Computed values

## PtAu2Sn6 (No. 162)
DFT-r2SCAN results
shear elastic modulus: 23.2 GPa
Young's modulus E: 63.3 GPa
Poisson's ratio (μ): 0.37
D_calc: 9.51 g/cm3
inverse volume compressibility: 77.6 GPa
universal anisotropy index A^U: 2.7